Simulation summary

## Ti7O13 [P-1]
r2SCAN+U results
DOS effective mass m_d* of the conduction band: 2.2 m_0
N_c at 300 K: 7.9e+19 cm^-3
energy offset of the next same-spin conduction band: 0.03 eV
separation between E_c↑ and E_c↓: 0.06 eV
m_h: 3.8 m_0
m_h* (DOS): 4.9 m_0

## SrLaTi2O6 [Pc]
r2SCAN+U results
DOS effective mass m_d* of the conduction band: 0.73 m_0
N_c at 300 K: 1.6e+19 cm^-3
energy offset of the next same-spin conduction band: 0.11 eV
separation between E_c↑ and E_c↓: 0.31 eV
m_h: 2.4 m_0
m_h* (DOS): 4.3 m_0

## HgGeTeO6 [P312]
r²SCAN results
DOS effective mass m_d* of the conduction band: 0.23 m_0
N_c at 300 K: 2.7e+18 cm^-3
energy difference between the first and second conduction bands: 4.12 eV
m_h: 1.2 m_0
m_h* (DOS): 2.6 m_0
valence-band effective DOS at 300 K: 1.1e+20 cm^-3

## α-dysprosium disilicate
r²SCAN results
DOS effective mass m_d* of the conduction band: 0.55 m_0
N_c at 300 K: 1e+19 cm^-3
energy difference between the first and second conduction bands: 0.39 eV
m_h: 16 m_0
m_h* (DOS): 8.5 m_0
valence-band effective DOS at 300 K: 6.2e+20 cm^-3

## K2TlI3 [Immm]
r2SCAN+rVV10 results
DOS effective mass m_d* of the conduction band: 1.6 m_0
N_c at 300 K: 4.9e+19 cm^-3
energy difference between the first and second conduction bands: 0.05 eV
m_h: 0.94 m_0
m_h* (DOS): 5.0 m_0
valence-band effective DOS at 300 K: 2.8e+20 cm^-3

## vacancy-ordered double perovskite potassium hexabromostannate [Fm-3m]
r2SCAN+rVV10 results
DOS effective mass m_d* of the conduction band: 0.32 m_0
N_c at 300 K: 4.5e+18 cm^-3
energy difference between the first and second conduction bands: 3.45 eV
m_h: 1.4 m_0
m_h* (DOS): 5.9 m_0
valence-band effective DOS at 300 K: 3.6e+20 cm^-3

## Mn2FeTa6O18 [C2/m]
r2SCAN+U results
DOS effective mass m_d* of the conduction band: 4.8 m_0
N_c at 300 K: 2.6e+20 cm^-3
energy offset of the next same-spin conduction band: 0.00 eV
m_h* (DOS): 17 m_0
valence-band effective DOS at 300 K: 1.7e+21 cm^-3
VB1–VB2 splitting in the spin channel of the VBM: 0.00 eV

## K2Ti2Sn2O7 [P-3m1]
r²SCAN results
DOS effective mass m_d* of the conduction band: 2.8 m_0
N_c at 300 K: 1.2e+20 cm^-3
energy difference between the first and second conduction bands: 0.00 eV
m_h: 0.79 m_0
m_h* (DOS): 0.77 m_0
valence-band effective DOS at 300 K: 1.7e+19 cm^-3

## TlBe2(BO3)F2 [R32]
r²SCAN results
DOS effective mass m_d* of the conduction band: 0.60 m_0
N_c at 300 K: 1.2e+19 cm^-3
energy difference between the first and second conduction bands: 3.15 eV
m_h: 5.6 m_0
m_h* (DOS): 15 m_0
valence-band effective DOS at 300 K: 1.4e+21 cm^-3

## C16H14S2 [P-1]
r2SCAN+rVV10 results
DOS effective mass m_d* of the conduction band: 3.3 m_0
N_c at 300 K: 1.5e+20 cm^-3
energy difference between the first and second conduction bands: 0.00 eV
m_h: 4.4 m_0
m_h* (DOS): 4.0 m_0
valence-band effective DOS at 300 K: 2e+20 cm^-3

## MgCdZn2Se4 [I-42m]
r2SCAN+rVV10 results
DOS effective mass m_d* of the conduction band: 0.15 m_0
N_c at 300 K: 1.4e+18 cm^-3
energy difference between the first and second conduction bands: 1.45 eV
m_h: 0.81 m_0
m_h* (DOS): 1.9 m_0
valence-band effective DOS at 300 K: 6.5e+19 cm^-3

## C8H9N3 [P21/c]
r2SCAN+rVV10 results
DOS effective mass m_d* of the conduction band: 5.7 m_0
N_c at 300 K: 3.4e+20 cm^-3
energy difference between the first and second conduction bands: 0.00 eV
m_h: 12 m_0
m_h* (DOS): 12 m_0
valence-band effective DOS at 300 K: 1e+21 cm^-3

## PbTcO4Cl [C2/m]
r2SCAN+rVV10 results
DOS effective mass m_d* of the conduction band: 3.9 m_0
N_c at 300 K: 1.9e+20 cm^-3
energy difference between the first and second conduction bands: 0.15 eV
m_h: 2.8 m_0
m_h* (DOS): 4.1 m_0
valence-band effective DOS at 300 K: 2.1e+20 cm^-3

## K2SBr6 [Fm-3m]
r2SCAN+rVV10 results
DOS effective mass m_d* of the conduction band: 0.80 m_0
N_c at 300 K: 1.8e+19 cm^-3
energy difference between the first and second conduction bands: 1.40 eV
m_h: 1.3 m_0
m_h* (DOS): 5.4 m_0
valence-band effective DOS at 300 K: 3.1e+20 cm^-3

## C15H12N2O2 [P21]
r2SCAN+rVV10 results
DOS effective mass m_d* of the conduction band: 10 m_0
N_c at 300 K: 8.5e+20 cm^-3
energy difference between the first and second conduction bands: 0.00 eV
m_h: 13 m_0
m_h* (DOS): 11 m_0
valence-band effective DOS at 300 K: 9.4e+20 cm^-3

## BaCaBiH [P4/nmm]
r2SCAN+rVV10 results
DOS effective mass m_d* of the conduction band: 0.98 m_0
N_c at 300 K: 2.4e+19 cm^-3
energy difference between the first and second conduction bands: 0.00 eV
m_h: 1.3 m_0
m_h* (DOS): 4.3 m_0
valence-band effective DOS at 300 K: 2.3e+20 cm^-3

## C14H14N4S2 [P2_1/c]
r2SCAN+rVV10 results
DOS effective mass m_d* of the conduction band: 1.6 m_0
N_c at 300 K: 5e+19 cm^-3
energy difference between the first and second conduction bands: 0.00 eV
m_h: 22 m_0
m_h* (DOS): 14 m_0
valence-band effective DOS at 300 K: 1.3e+21 cm^-3

## Na2Ti3Cl8 [C2/m]
r2SCAN+U results
DOS effective mass m_d* of the conduction band: 2.6 m_0
N_c at 300 K: 1e+20 cm^-3
energy offset of the next same-spin conduction band: 0.07 eV
separation between E_c↑ and E_c↓: 0.07 eV
m_h: 13 m_0
m_h* (DOS): 7.7 m_0

## CsRbI2 [P4/mmm]
r2SCAN+rVV10 results
DOS effective mass m_d* of the conduction band: 0.29 m_0
N_c at 300 K: 4e+18 cm^-3
energy difference between the first and second conduction bands: 0.17 eV
m_h: 1.0 m_0
m_h* (DOS): 3.0 m_0
valence-band effective DOS at 300 K: 1.3e+20 cm^-3

## NaMnInBr4 [P2_1/m]
r2SCAN+U+rVV10 results
DOS effective mass m_d* of the conduction band: 1.2 m_0
N_c at 300 K: 3.1e+19 cm^-3
energy offset of the next same-spin conduction band: 0.02 eV
m_h: 1.4 m_0
m_h* (DOS): 2.6 m_0
valence-band effective DOS at 300 K: 1.1e+20 cm^-3

## Na4Ba3P4 [Immm]
r2SCAN+rVV10 results
DOS effective mass m_d* of the conduction band: 1.6 m_0
N_c at 300 K: 4.9e+19 cm^-3
energy difference between the first and second conduction bands: 0.88 eV
m_h: 0.67 m_0
m_h* (DOS): 0.94 m_0
valence-band effective DOS at 300 K: 2.3e+19 cm^-3

## Rb4BaU3O12 [Im-3m]
r²SCAN results
DOS effective mass m_d* of the conduction band: 23 m_0
N_c at 300 K: 2.7e+21 cm^-3
energy difference between the first and second conduction bands: 0.00 eV
m_h: 2.0 m_0
m_h* (DOS): 5.1 m_0
valence-band effective DOS at 300 K: 2.9e+20 cm^-3

## KPbMnCl6 [C2/c]
r2SCAN+U+rVV10 results
DOS effective mass m_d* of the conduction band: 3.7 m_0
N_c at 300 K: 1.8e+20 cm^-3
energy offset of the next same-spin conduction band: 0.00 eV
separation between E_c↑ and E_c↓: 2.65 eV
m_h: 4.2 m_0
m_h* (DOS): 2.3 m_0

## Nb2FePtSn2 [I-42d]
r²SCAN results
DOS effective mass m_d* of the conduction band: 0.69 m_0
N_c at 300 K: 1.4e+19 cm^-3
energy difference between the first and second conduction bands: 0.00 eV
m_h: 1.5 m_0
m_h* (DOS): 4.9 m_0
valence-band effective DOS at 300 K: 2.7e+20 cm^-3